crystal  space group  system  method  remark  formation energy [eV]
Nb₂WMoSi₈  Cmm2, no. 35  V_Si⁰ defect (next to 1 Mo, 1 Nb, 5 Si and 3 W), 36-atom supercell, elemental reference states  PBEsol  -  3.3
Ag₃NSeO₃  R3c, no. 161  V_Ag⁰ defect, Ag-rich conditions  r2SCAN  ends as O on Ag's site beside a vacancy of O  0.2
YSc₃In₃N₇  Cm, no. 8  V_In⁰ defect (site 1 of 3), 42-atom supercell, elemental reference states  SevenNet-l3i5 (machine-learned potential)  -  2.4
BaAu₃Ga₂  P6/mmm, no. 191  V_Ga⁰ defect, 36-atom supercell, elemental reference states  PBEsol  -  1.1
Cu₉Zn₂Ge  P4/mmm, no. 123  Bᵢ⁰ defect, 48-atom supercell, elemental reference states  HSE06  doubtful: it includes the strain energy of another functional's geometry  2.6
Ca5Se4Te  I4/m  neutral Se interstitial, 30-atom cell, from the pure elements  HSE06  doubtful: it includes the strain energy of another functional's geometry  1.7
CaNi₄AsP₂  P4/mmm, no. 123  As_P⁰ defect, 32-atom supercell, elemental reference states  MACE-MPA-0 (machine-learned potential)  -  0.6
SnHgSe₂  R3m, no. 160  V_Se⁰ defect (next to 3 Hg), 28-atom supercell, elemental reference states  HSE06+D3(BJ)  doubtful: it includes the strain energy of another functional's geometry  1.4
La₂Pd₂In  P4/mbm, no. 127  V_La⁰ defect, 30-atom supercell, elemental reference states  vdW-DF  doubtful: it includes the strain energy of another functional's geometry  2.6
Ti₆Al₂N  Fm3̄m, no. 225  V_Ti⁰ defect, 36-atom supercell, elemental reference states  r2SCAN  -  2.5
Ba₅Bi₂P  P1̄, no. 2  Bi_P⁰ defect, 32-atom supercell, elemental reference states  MS-PBEl  doubtful: it includes the strain energy of another functional's geometry  0.8
K₂P₃  Fddd, no. 70  Kᵢ⁰ defect, 40-atom supercell, P-rich conditions  r2SCAN+D3(BJ)  -  2.4
ScPdZn₄  F4̄3m, no. 216  Sc_Zn⁰ defect, 24-atom supercell, elemental reference states  r2SCAN  -  1.1
LaRhSn₃  I4mm, no. 107  V_Sn⁰ defect (9-fold site), 25-atom supercell, elemental reference states  HSE06  doubtful: it includes the strain energy of another functional's geometry  1.7
Ti₃AuC  Cmcm, no. 63  Ti_Au⁰ defect, 30-atom supercell, elemental reference states  r2SCAN+SOC  doubtful: it includes the strain energy of another functional's geometry  2.0
Zr2Ti2VN5  R-3m  neutral V vacancy, 40-atom cell, from the pure elements  LDA  doubtful: it includes the strain energy of another functional's geometry  2.6
SrZrGeO5  C2/c  neutral Sr vacancy, 32-atom cell, from the pure elements  r2SCAN+D3(BJ)  doubtful: it includes the strain energy of another functional's geometry  10.7
MoRh₇  Fm3̄m, no. 225  Mo_Rh⁰ defect (next to 2 Mo and 10 Rh), 32-atom supercell, Rh-rich conditions  r2SCAN+D3(BJ)-ATM  -  0.4
HfTiNbSi₆  Cm, no. 8  V_Si⁰ defect (next to 4 Hf, 4 Si and 1 Ti), 36-atom supercell, elemental reference states  PBEsol  -  2.0
Mn₂Cl₂BrI  Cm, no. 8  Mnᵢ⁰ defect, 24-atom supercell, elemental reference states  rVV10  -  2.5
Sc₅Pd₄Ge₆  C2/m, no. 12  V_Pd⁰ defect, 30-atom supercell, elemental reference states  MACE-MPA-0 (machine-learned potential)  -  1.8
TaNbP₂  C2, no. 5  V_P⁰ defect (site 3 of 4), 36-atom supercell, elemental reference states  GAM  doubtful: it includes the strain energy of another functional's geometry  4.0
Ag2TeS3  Cc  neutral Ag vacancy, site 4a at 0.0 0.28 0.46, Ag-rich  r2SCAN  -  1.1
LiPmSmZn  P4mm, no. 99  V_Zn⁰ defect, Zn-rich conditions  r2SCAN  -  1.8